Calculated properties

1. Ca$_3$Rh$_2$Si$_2$ [Pbcm]: r²SCAN energy above hull (E$_{hull}$) 0.0 meV/atom, crystal binding energy relative to isolated atoms 4.59 eV/atom, electronic DOS g(E$_F$) 0.35 per eV per atom, band-structure Sommerfeld coefficient γ$_{band}$ 5.81 mJ/(mol K²), ρ 4.33 g/cc
2. Ba$_2$WO$_5$ [Pnma]: r²SCAN entropy of lattice vibrations at 50 K 24.8 J/(mol K), entropy of lattice vibrations at 100 K 71.2 J/(mol K), entropy of lattice vibrations at 200 K 149.6 J/(mol K), entropy of lattice vibrations at 298 K 208.8 J/(mol K), entropy of lattice vibrations at 600 K 332.0 J/(mol K), entropy of lattice vibrations at 1000 K 430.4 J/(mol K)
3. CaMgGe [Pnma]: GGA-PBEsol lowest zone-center optical phonon frequency (negative if imaginary) 91.99 1/cm, coefficient of linear expansion at room temperature averaged over the three principal axes 15.87 10⁻⁶/K, heat-capacity-weighted average of the mode Grüneisen parameters at room temperature 1.395, isobaric heat capacity C$_p$ at room temperature 71.76 J/(mol K), entropy at 298.15 K 96.36 J/(mol K)
4. Ti$_4$MoIr$_3$ [Fmmm]: PBEsol+DMFT Sommerfeld constant 13.112 mJ/(mol K²)
5. Ni2SnSb [P-6m2], +2.4% biaxial strain in the (0001) plane: PBEsol+DMFT Sommerfeld constant 5.916 mJ/(mol K²)
6. MgZr$_2$O$_5$ [Cmcm]: r2SCAN, quasi-harmonic to first order, at constant pressure, with the electrons' part, if any heat capacity at constant pressure at room temperature (r2SCAN) 153.6 J/(mol K)
7. Ag4ICl8 [C2/m]: r2SCAN+rVV10 energy above hull (E$_{hull}$) 51 meV/atom, crystal binding energy relative to isolated atoms 2.42 eV/atom, electronic DOS g(E$_F$) 0.39 per eV per atom, band-structure Sommerfeld coefficient γ$_{band}$ 12.0 mJ/(mol K²), ρ 4.00 g/cc, formation energy with SOC -0.521 eV/atom
8. SrNiGa$_6$ [P4/mmm]: PBEsol+DMFT Sommerfeld constant 5.160 mJ/(mol K²)
9. BaLaMg$_2$ [P4/mmm]: r²SCAN energy above hull (E$_{hull}$) 39 meV/atom, crystal binding energy relative to isolated atoms 2.42 eV/atom, electronic DOS g(E$_F$) 0.81 per eV per atom, band-structure Sommerfeld coefficient γ$_{band}$ 7.64 mJ/(mol K²), ρ 3.69 g/cc
10. Cr$_2$Ir [Fd$\bar{3}$m]: PBEsol+DMFT Sommerfeld constant 6.591 mJ/(mol K²)
11. LaY$_2$InC [P4/mmm]: r²SCAN energy above hull (E$_{hull}$) 46 meV/atom, crystal binding energy relative to isolated atoms 5.01 eV/atom, electronic DOS g(E$_F$) 0.21 per eV per atom, band-structure Sommerfeld coefficient γ$_{band}$ 2.45 mJ/(mol K²), ρ 5.73 g/cc
12. Ca$_4$GaSn$_3$ [Pmm2]: r²SCAN energy above hull (E$_{hull}$) 7 meV/atom, crystal binding energy relative to isolated atoms 3.34 eV/atom, electronic DOS g(E$_F$) 0.24 per eV per atom, band-structure Sommerfeld coefficient γ$_{band}$ 4.56 mJ/(mol K²), ρ 4.14 g/cc, formation energy with SOC -0.720 eV/atom